{"formula": "InPb", "sg": "P4/mmm", "xc": "HISS", "remark": "without LO-TO splitting", "highest zone-center phonon frequency [cm⁻¹]": 94}